TlBi(CO3)2 [P21]; rev-vdW-DF2; volume 14.3 Å³/atom
strontium dysprosium molybdenum oxide (Sr2DyMoO6) [P21/c]; HSE06 (remark: 4f levels left out); theoretical smallest valence-to-conduction band separation at the same k-point 1.37 eV